{"compound": "LiGaCl4 (lithium tetrachlorogallate)", "space_group": "#82", "method": "G₀W₀@r2SCAN (with r2SCAN's spin-orbit coupling added)", "theoretical least direct gap by G0W0 with spin-orbit coupling [eV]": 8.02, "theoretical excess of the least direct gap over the band gap by G0W0 with spin-orbit coupling [eV]": 0.00}
{"compound": "Sb2O2(CO3)", "space_group": "#9", "method": "G₀W₀@r2SCAN (with r2SCAN's spin-orbit coupling added)", "theoretical least direct gap by G0W0 with spin-orbit coupling [eV]": 5.61, "theoretical excess of the least direct gap over the band gap by G0W0 with spin-orbit coupling [eV]": 0.16}
{"compound": "Li2ZnI4 (lithium zinc iodide)", "space_group": "#121", "method": "G₀W₀@r2SCAN (with r2SCAN's spin-orbit coupling added)", "theoretical least direct gap by G0W0 with spin-orbit coupling [eV]": 5.33, "theoretical excess of the least direct gap over the band gap by G0W0 with spin-orbit coupling [eV]": 0.00}
{"compound": "Ba3P2Se8", "space_group": "#164", "method": "G₀W₀@r2SCAN (with r2SCAN's spin-orbit coupling added)", "theoretical least direct gap by G0W0 with spin-orbit coupling [eV]": 2.10, "theoretical excess of the least direct gap over the band gap by G0W0 with spin-orbit coupling [eV]": 0.01}
{"compound": "sodium bismuth oxide Na3BiO4", "space_group": "#13", "method": "G₀W₀@r2SCAN (with r2SCAN's spin-orbit coupling added)", "theoretical least direct gap by G0W0 with spin-orbit coupling [eV]": 3.38, "theoretical excess of the least direct gap over the band gap by G0W0 with spin-orbit coupling [eV]": 0.09}
{"compound": "lithium osmium hydride Li4OsH6", "space_group": "#167", "method": "G₀W₀@r2SCAN (with r2SCAN's spin-orbit coupling added)", "theoretical least direct gap by G0W0 with spin-orbit coupling [eV]": 4.39, "theoretical excess of the least direct gap over the band gap by G0W0 with spin-orbit coupling [eV]": 0.00}
{"compound": "Li4Ga2Si2O9", "space_group": "#1", "method": "G₀W₀@r2SCAN (with r2SCAN's spin-orbit coupling added)", "theoretical least direct gap by G0W0 with spin-orbit coupling [eV]": 7.66, "theoretical excess of the least direct gap over the band gap by G0W0 with spin-orbit coupling [eV]": 0.25}
{"compound": "zinc beryllium bromide ZnBeBr4", "space_group": "#23", "method": "G₀W₀@r2SCAN (with r2SCAN's spin-orbit coupling added)", "theoretical least direct gap by G0W0 with spin-orbit coupling [eV]": 6.57, "theoretical excess of the least direct gap over the band gap by G0W0 with spin-orbit coupling [eV]": 0.00}
{"compound": "lithium bismuth niobium oxide LiBi2NbO6", "space_group": "#146", "method": "G₀W₀@r2SCAN (with r2SCAN's spin-orbit coupling added)", "theoretical least direct gap by G0W0 with spin-orbit coupling [eV]": 4.02, "theoretical excess of the least direct gap over the band gap by G0W0 with spin-orbit coupling [eV]": 0.06}
{"compound": "Cd3PI3", "space_group": "Pmm2", "method": "G₀W₀@r2SCAN (with r2SCAN's spin-orbit coupling added)", "theoretical least direct gap by G0W0 with spin-orbit coupling [eV]": 2.51, "theoretical excess of the least direct gap over the band gap by G0W0 with spin-orbit coupling [eV]": 0.00}
{"compound": "Hg3Te2Se", "space_group": "C2", "method": "G₀W₀@r2SCAN (with r2SCAN's spin-orbit coupling added)", "theoretical least direct gap by G0W0 with spin-orbit coupling [eV]": 1.10, "theoretical excess of the least direct gap over the band gap by G0W0 with spin-orbit coupling [eV]": 0.06}
{"compound": "KGeSiH", "space_group": "#156", "method": "G₀W₀@r2SCAN (with r2SCAN's spin-orbit coupling added)", "theoretical least direct gap by G0W0 with spin-orbit coupling [eV]": 1.91, "theoretical excess of the least direct gap over the band gap by G0W0 with spin-orbit coupling [eV]": 0.06}
{"compound": "CsBrF2", "space_group": "#166", "method": "G₀W₀@r2SCAN (with r2SCAN's spin-orbit coupling added)", "theoretical least direct gap by G0W0 with spin-orbit coupling [eV]": 7.01, "theoretical excess of the least direct gap over the band gap by G0W0 with spin-orbit coupling [eV]": 0.06}
{"compound": "CaZn2As2", "space_group": "P-3m1", "method": "G₀W₀@r2SCAN (with r2SCAN's spin-orbit coupling added)", "theoretical least direct gap by G0W0 with spin-orbit coupling [eV]": 1.34, "theoretical excess of the least direct gap over the band gap by G0W0 with spin-orbit coupling [eV]": 0.00}
{"compound": "LiZn2AlS4", "space_group": "I-42m", "method": "G₀W₀@r2SCAN (with r2SCAN's spin-orbit coupling added)", "theoretical least direct gap by G0W0 with spin-orbit coupling [eV]": 4.73, "theoretical excess of the least direct gap over the band gap by G0W0 with spin-orbit coupling [eV]": 0.00}
{"compound": "cesium rubidium potassium iodide Cs2RbKI4", "space_group": "#166", "method": "G₀W₀@r2SCAN (with r2SCAN's spin-orbit coupling added)", "theoretical least direct gap by G0W0 with spin-orbit coupling [eV]": 6.15, "theoretical excess of the least direct gap over the band gap by G0W0 with spin-orbit coupling [eV]": 0.00}